Calculated properties

crystal & space group & functional & K$_0$ [GPa] \\
\hline
P$_4$ScZr$_3$ & P2/c & r2SCAN & 132 \\
Al$_4$CdSSb$_4$ & R3m & SevenNet-0 (machine-learned potential) & 48 \\
Yb(IO$_3$)$_3$·2H$_2$O & P-1 & r2SCAN+rVV10 & 34 \\
BaIn$_2$PtSn & I4mm & r2SCAN & 62 \\
PrMgRh & Pnma & r2SCAN & 77 \\
Fe$_2$Ir$_5$V & Fmm2 & r2SCAN & 287 \\
cubic BiNa$_3$ & - & r2SCAN+rVV10 & 22 \\
LiIn(IO3)4 & P-1 & r2SCAN+rVV10 & 40 \\
Bi$_7$Te$_5$ & P-3m1 & r2SCAN+D4 & 34 \\
Zn5Hg3Se4Te4 & Cm & Stillinger-Weber (force field) & 61 \\
BaCrF$_7$ & P2$_1$/c & r2SCAN+U & 35 \\
CoGaS$_8$W$_4$ & F-43m & MACE-MPA-0 (machine-learned potential) & 158 \\
In$_{31}$Se$_{16}$Sn$_{16}$V & P2 & r2SCAN+rVV10 & 43 \\
MoNb$_5$Ta$_2$ & I4/mmm & r2SCAN & 192 \\
Cl$_4$K$_2$Pt & P4/mmm & r2SCAN+rVV10 & 18 \\
Be$_2$Se$_3$Zn & Cc & r2SCAN & 74 \\
CoFeSc2GaO7 & Pmma & r2SCAN+U & 186 \\
AlScSi & P-62m & PET-OMAD-S (machine-learned potential) & 95 \\
Ta2W4Mo & R-3m & PET-MAD-S 1.6 (machine-learned potential) & 202 \\
Ga$_2$MgTe$_4$ & Ama2 & MACE-MPA-0 (machine-learned potential) & 26 \\
Bi$_2$Ti$_8$V & C2/m & r2SCAN & 95 \\
CaAgAl3 & I4mm & r2SCAN & 70 \\
MnRh & Pm-3m & r2SCAN & 174 \\
AlMg$_3$Ni$_4$ & P4/mmm & r2SCAN & 110 \\